Computed values

Compound; Space group; System; Theory; Remark; Result
WMo₂Se₆; P6̄m2, hexagonal; biaxial ε_∥ = -3%, (0001) plane; HSE06+D3; -; volume per atom 19.7 Å^3/atom
Hf₃Ir₂Sn₃; P6̄2m, hexagonal; -; DFT-r2SCAN; -; N(E_F) with SOC 0.49 per eV per atom
Mg₅In₆Sn; Immm, orthorhombic; -; DFT-r2SCAN; -; "C_abs/V of a small sphere in water (400–700 nm) 4.9 μm²/μm³; C_abs/V of a small sphere in water (700–1350 nm) 1.4 μm²/μm³"
Li₆Ac₂O₅(O₂); P1̄, triclinic; -; DFT-r2SCAN; -; calculated direct band gap with SOC 3.90 eV
La₆CoGa₂; P6̄2m, hexagonal; -; DFT-r2SCAN; -; "Drude plasma frequency 2.35 eV; square root of the mean-square Fermi velocity 2.18 ×10⁵ m/s; λ × ρ_0 21.9 ×10⁻¹⁶ Ω m²; smallest principal plasma frequency 1.93 eV; maximum plasma energy ħω_p 3.01 eV; ρ_0λ along the best axis 14.1 ×10⁻¹⁶ Ω m²"
RuCu2Zn5; I4/mmm; -; DFT-r2SCAN; -; "median-to-maximum ratio of the plasma frequencies along the three principal axes 1; flat-surface absorptance averaged over the solar spectrum 42 %; light transmittance τ_v of a layer of thickness 200 nm under daylight illumination 0.00 %; localized surface plasmon resonance quality factor −ε_1/ε_2 at 555 nm 0.00; optical reflectance for 555 nm light 54 %; polarization contrast in reflectance at 555 nm 14 points"
Pt5AgSi; P4/mmm; Ga substituting for Si, 1 in 4; optB88-vdW; doubtful: it includes the strain energy of another functional's geometry; substitution energy E_sub 0.87 eV
Bi2GeO5; Pnma; -; r²SCAN+rVV10; -; compression modulus 84 GPa
L12 Ni₃Si(100) on top of orthorhombic MoO₃(100); -; -; r²SCAN+rVV10; this method failed a lab check: work of separation; work of separation per unit area 1.68 J/m²
BaIrZn₂In; P4/mmm, tetragonal; -; DFT-r2SCAN; -; volume per atom 24.8 Å^3/atom
La5Si3C; P63/mcm; -; DFT-r2SCAN; -; "ħω_p (intraband, unscreened) 1.48 eV; minimum unscreened plasma energy over polarizations 1.08 eV; lowest plasmon excitation energy 12.77 eV; percentage of solar radiation absorbed by an opaque slab 53 %; light transmittance τ_v of a 10 nm layer 27 %; width of the hyperbolic frequency range 0.00 eV"
C₁₄H₁₅Cl₂N₃Zn; P1̄, triclinic; -; r²SCAN+rVV10; -; energy separation between the two highest valence bands 0.04 eV
NaDyNiWO6; P21; -; r²SCAN+U; -; "AFM transition temperature T_N with 4f local moments omitted 12 K; MFA critical temperature neglecting the 4f magnetic moments 17 K; θ_CW without 4f moments -20 K; total magnon bandwidth W_mag 5.3 meV; highest magnon speed 3.6 km/s; lowest magnon propagation speed 2.3 km/s"
Sr₃ZnPdO₆; R3̄c, rhombohedral; -; DFT-HSE06; -; calculated band gap 3.83 eV
Rb₂SeBr₆; Fm3̄m, cubic; -; r²SCAN+rVV10; -; energy separation between the two highest valence bands 0.00 eV
NaRhF₄; P2₁/c, monoclinic; -; r²SCAN shifted to the HSE06 gap; -; "refractive index in the long-wavelength limit 1.75; ion-clamped dielectric constant 3.06; n(589 nm) 1.82; birefringence Δn at long wavelengths 0.132; birefringence value (Δn) at λ = 589 nm 0.197; Abbe value 12"